First-principles data

DFT (PBEsol) gives Co4Ni2Al3In3 (I4/mmm) a conventional cell volume of 315.6 Å³ and a number of formula units Z of 2. MACE-MPA-0 (machine-learned potential) predicts that monoclinic ScGa2AlO6 (#8) has a unit cell volume (20 atoms) of 222.4 Å³ and a volume per atom of 11.12 Å³. DFT (PBE) gives monoclinic HfSi3O8 (#5) a unit cell volume (24 atoms) of 439.3 Å³. HSE06 hybrid DFT predicts that cubic CsPdF3 (#221) has a conventional cell volume of 84.90 Å³, a number of formula units Z of 1 and a volume per atom of 16.98 Å³. PBEsol0 predicts that rhombohedral CdInBiTe (#160) has a volume of the unit cell (hexagonal axes, 12 atoms) of 424.7 Å³. HSE06 hybrid DFT predicts that tetragonal CaAgCuSi2 (#119) has a unit cell volume (Z = 2) of 178.4 Å³ and a volume per atom of 17.84 Å³. SevenNet-0 (machine-learned potential) gives tetragonal barium tungstate a unit cell volume of 423.5 Å³ and a number of atoms in the cell of 24. DFT (PBEsol) predicts that Y6AsP4Bi (C2/m) has a unit cell volume (24 atoms) of 565.8 Å³. SevenNet-0 (machine-learned potential) gives orthorhombic indium vanadate a unit-cell volume (Z = 4) of 343.8 Å³. r2SCAN meta-GGA gives tetragonal Rb3Cu4Se8 (#83) a cell volume (15 atoms) of 447.3 Å³. r2SCAN meta-GGA gives Mn3Ga2Al2 (I4/mmm) a cell volume V of 200.1 Å³ and a number of atoms in the cell of 14. DFT (PBE) gives PbFCl-type lanthanum oxyiodide (#129) a unit cell volume (Z = 2) of 179.5 Å³ and a volume per atom of 29.92 Å³. HSE06 hybrid DFT gives Pd4CuAuSn4 (C2/m) a unit cell volume (20 atoms) of 382.3 Å³. r²SCAN+rVV10 gives rhombohedral Sb2STe2 (#166) a unit cell volume (hexagonal axes, 15 atoms) of 449.0 Å³ and a volume per atom of 29.93 Å³. r²SCAN+D3(BJ) gives cubic germanium disulfide (#205) a unit-cell volume of 210.5 Å³, a number of formula units Z of 4 and a volume per atom of 17.54 Å³. r2SCAN meta-GGA predicts that trigonal Ni2AuTe3 (#164) has a volume of the conventional unit cell (12 atoms) of 257.5 Å³. SCAN+rVV10 gives trigonal PbGe2SeTe2 (#156) a volume of the unit cell (Z = 1) of 165.2 Å³. GFN1-xTB (tight binding) gives monoclinic CSi3 (#12) a volume of the unit cell (Z = 4) of 269.8 Å³. DFT (PBEsol) predicts that trigonal CSi2 (#156) has a unit cell volume of 75.89 Å³ and a number of atoms in the cell of 6. PET-OMat-S+D3(BJ) (machine-learned potential) gives rutile GeO2 (P42/mnm) a volume of the conventional unit cell of 57.54 Å³ and a number of formula units Z of 2. r2SCAN meta-GGA predicts that tetragonal LuBi2O4I (#123) has a volume of the unit cell (8 atoms) of 145.9 Å³. r2SCAN meta-GGA predicts that tetragonal Li4Ge (#87) has a unit cell volume of 156.6 Å³, a number of atoms in the cell of 10 and a volume per atom of 15.66 Å³. DFT-LDA predicts that Zr2MgIn (Cmmm) has a conventional cell volume of 165.3 Å³ and a number of atoms in the cell of 8. PBE+U gives LiVSeO4 (Pnma) a unit cell volume of 333.2 Å³, a number of atoms in the cell of 28 and a volume per atom of 11.90 Å³. rigid-ion Morse (force field) gives tetragonal SiGeO4 (#109) a cell volume V of 213.5 Å³ and a number of formula units Z of 4. r2SCAN meta-GGA predicts that La3ScGe3 (R3c) has a volume of the conventional unit cell (hexagonal axes, Z = 6) of 1142 Å³. DFT (PBEsol) gives trigonal VWCN (#156) a unit-cell volume (8 atoms) of 76.08 Å³. MACE-MPA-0 (machine-learned potential) predicts that hexagonal Hf4InC2Bi (#187) has a unit cell volume of 144.5 Å³ and a number of formula units Z of 1. MACE-MPA-0 (machine-learned potential) gives monoclinic In5As3Sb2 (#12) a unit cell volume (20 atoms) of 510.2 Å³. DFT (PBE) gives orthorhombic Ga2AsSb (#26) a conventional cell volume of 214.3 Å³ and a number of atoms in the cell of 8. r²SCAN+rVV10 predicts that Ni5InTe (P4/mmm) has a unit cell volume of 96.62 Å³ and a number of atoms in the cell of 7. r2SCAN meta-GGA gives FeOCl·H2O (P21) a volume of the unit cell of 167.2 Å³ and a number of formula units Z of 2.